Calculated properties

Ag3POSe3 (space group No. 8) was studied in PBEsol, where its unit cell volume equals 352.2 Å³ and its number of formula units Z equals 2.

Sr2SbNbO6 (space group No. 38) was studied in MACE-MPA-0 (machine-learned potential), where its volume of the conventional unit cell (Z = 2) equals 312.5 Å³.

Within PBEsol, In2PSb (space group No. 123) is found to have a unit cell volume of 96.66 Å³, a number of atoms in the cell of 4 and a volume per atom of 24.16 Å³.

Within PET-OMAD-S (machine-learned potential), LaAlTe2 (space group Pm) is found to have a unit cell volume of 113.7 Å³, a number of formula units Z of 1 and a volume per atom of 28.41 Å³.

Within rSCAN, rock-salt sodium iodide is found to have a volume of the conventional unit cell of 270.4 Å³, a number of atoms in the cell of 8 and a volume per atom of 33.80 Å³.

Ca2Mg3ZnP4 (space group P-3m1) was studied in LAK, where its cell volume (20 atoms) equals 420.8 Å³ and its volume per atom equals 21.04 Å³.

In2B3Sb5 (space group No. 160) was studied in PBEsol, where its volume of the conventional unit cell (hexagonal axes, Z = 3) equals 696.6 Å³ and its volume per atom equals 23.22 Å³.

Within r²SCAN, BaIrAl2 (space group No. 63) is found to have a unit-cell volume of 384.3 Å³, a number of atoms in the cell of 16 and a volume per atom of 24.02 Å³.

Cs2BaU2Se7 (space group I4/mmm) was studied in r2SCAN+rVV10, where its volume of the conventional unit cell (Z = 2) equals 842.4 Å³.

Mg5SSe4 (space group No. 71) was studied in r²SCAN, where its unit cell volume equals 398.1 Å³, its number of atoms in the cell equals 20 and its volume per atom equals 19.90 Å³.

Pb4SnSe2Te3 (space group I4mm) was studied in HSE06, where its unit cell volume equals 646.7 Å³, its number of atoms in the cell equals 20 and its volume per atom equals 32.34 Å³.

Within r²SCAN, GeRu2O5 (space group No. 15) is found to have a unit-cell volume (Z = 4) of 332.8 Å³.

ScNbO4 (scandium orthoniobate) (space group No. 115) was studied in PET-OMat-S+D3(BJ) (machine-learned potential), where its cell volume (Z = 1) equals 64.42 Å³ and its volume per atom equals 10.74 Å³.

Ni3Cu4 (space group C2/m) was studied in r²SCAN, where its unit cell volume (Z = 2) equals 157.2 Å³.

Ti3TeSe5 (space group No. 157) was studied in r2SCAN+rVV10, where its cell volume (Z = 1) equals 208.2 Å³.

WP (tungsten monophosphide) (space group No. 186) was studied in PBE, where its volume of the conventional unit cell (Z = 2) equals 65.31 Å³.

Within r2SCAN+SOC, SrAgZnGa2 (space group I-4m2) is found to have a unit cell volume (Z = 2) of 210.2 Å³ and a volume per atom of 21.02 Å³.

Within LDA, PtCuAl (space group No. 44) is found to have a cell volume V (6 atoms) of 78.41 Å³.

IrWO5 (space group No. 38) was studied in rSCAN, where its unit cell volume equals 183.5 Å³ and its number of formula units Z equals 2.

PtTi2O6 (space group No. 30) was studied in r²SCAN, where its conventional cell volume (36 atoms) equals 375.5 Å³.

Hf4Co2In5 (space group No. 10) was studied in r²SCAN, where its conventional cell volume equals 218.2 Å³, its number of formula units Z equals 1 and its volume per atom equals 19.84 Å³.

Within r2SCAN+rVV10, Sc2SbS (space group No. 166) is found to have a unit-cell volume (hexagonal axes) of 252.8 Å³, a number of formula units Z of 3 and a volume per atom of 21.07 Å³.

YMnO3 (yttrium manganate) (space group No. 185) was studied in r²SCAN, where its volume of the conventional unit cell equals 370.5 Å³ and its number of atoms in the cell equals 30.

Al2AsBi (space group No. 160) was studied in PET-OMat-S (machine-learned potential), where its volume of the conventional unit cell (hexagonal axes) equals 339.2 Å³, its number of atoms in the cell equals 12 and its volume per atom equals 28.27 Å³.